Task: estimate the r2SCAN+rVV10 result for NaTlSnBr6 (space group P-31c).
Answer: energy above hull 50 meV/atom, cohesive energy 2.77 eV/atom, density 4.47 g/cm³ and formation energy with spin-orbit coupling -0.989 eV/atom

Q: What does r2SCAN meta-GGA give for Ba6Mg23 (space group Fm-3m)?
A: The states at the Fermi level per eV per atom of its element (Ba 5d) is 1.30.

Task: estimate the r2SCAN+rVV10 result for orthorhombic CdSnAsP (space group I2₁2₁2₁, #24).
Answer: highest mode slope 7.2 cm-1/GPa, highest mode Gruneisen parameter 1.36, least Gruneisen parameter of modes from 50 cm-1 -2.2 and bulk modulus 62 GPa

Q: What does r2SCAN + SOC give for negative charge carriers (e⁻) in orthorhombic Ba₅ZrN₄F₂ (space group Amm2, #38)?
A: The Seebeck coefficient at 300 K (doping 1e+18 per cm³) is -443 μV/K, the Seebeck coefficient at 300 K (doping 1e+19 per cm³) is -250 μV/K, the Seebeck coefficient at 300 K (doping 1e+20 per cm³) is -92 μV/K and the Seebeck coefficient at 300 K (doping 1e+21 per cm³) is -24 μV/K.